First-principles data

## NaCa3RuO6 (R-3c), at 600 K
DFT-r2SCAN results
phonon frequency below which 50% of the heat is carried for a grain size of 100 nm: 90 cm-1
phonon frequency below which 90% of the heat is carried for a grain size of 100 nm: 310 cm-1

## monoclinic K2Mn3S4 (P2/c, no. 13), at 300 K
DFT-r2SCAN results
phonon frequency below which 50% of the heat is carried for a grain size of 100 nm: 51 cm-1
phonon frequency below which 90% of the heat is carried for a grain size of 100 nm: 148 cm-1

## triclinic Cs4Ga2Se5 (P-1, no. 2), at 300 K
r²SCAN+rVV10 results
phonon frequency below which 50% of the heat is carried for a grain size of 100 nm: 19 cm-1
phonon frequency below which 90% of the heat is carried for a grain size of 100 nm: 72 cm-1

## monoclinic AgTeO4 (P2_1/c, no. 14), at 300 K
DFT-r2SCAN results
phonon frequency below which 50% of the heat is carried for a grain size of 100 nm: 93 cm-1
phonon frequency below which 90% of the heat is carried for a grain size of 100 nm: 207 cm-1

## orthorhombic GaO (Imm2, no. 44), at 600 K
DFT-r2SCAN results
phonon frequency below which 50% of the heat is carried for a grain size of 100 nm: 98 cm-1
phonon frequency below which 90% of the heat is carried for a grain size of 100 nm: 198 cm-1

## trigonal ZnPtIrO6 (P-31c, no. 163), at 600 K
DFT-r2SCAN results
phonon frequency below which 50% of the heat is carried for a grain size of 100 nm: 78 cm-1
phonon frequency below which 90% of the heat is carried for a grain size of 100 nm: 293 cm-1

## rhombohedral TlLuSe2 (R-3m, no. 166), at 300 K
r²SCAN+rVV10 results
phonon frequency below which 50% of the heat is carried for a grain size of 100 nm: 53 cm-1
phonon frequency below which 90% of the heat is carried for a grain size of 100 nm: 150 cm-1

## monoclinic KLiZnO2 (C2/m, no. 12), at 300 K
DFT-r2SCAN results
phonon frequency below which 50% of the heat is carried for a grain size of 100 nm: 86 cm-1
phonon frequency below which 90% of the heat is carried for a grain size of 100 nm: 224 cm-1